r²SCAN predicts that Zn8TeSe7 in F-43m has a gap slope with pressure of 57.2 meV/GPa, a calculated gap slope with log volume of -3.58 eV and a hydrostatic bulk modulus of 62.6 GPa.